Calculated properties

1. Li2GeI4 (I4/mmm): r²SCAN+rVV10 conventional cell volume 494.5 Å³, number of formula units Z 2, volume per atom 35.32 Å³
2. Si(SeO3)2 (P21/c): r²SCAN unit-cell volume 236.3 Å³, number of formula units Z 2, volume per atom 13.13 Å³